- TiRuRhAl (F-43m), -1.2% biaxial strain in the (110) plane: r2SCAN meta-GGA density of states within about 0.2 eV of the Fermi level 0.045 states/eV per atom, energy relative to the unstrained cell 6.119 meV/atom, mean in-plane stress, positive in tension -5.684 GPa
- Cs5S2I (I4/mcm): r2SCAN+rVV10 mean Bader basin volume (Cs) 40.6 Å³, mean Bader basin volume (S) 40.8 Å³, mean Bader basin volume (I) 60.1 Å³